First-principles data

Janus SnSSe (P3m1) by PET-MAD-S 1.6+D3(BJ) (machine-learned potential) → unit cell volume 73.17 Å³, number of atoms in the cell 3, volume per atom 24.39 Å³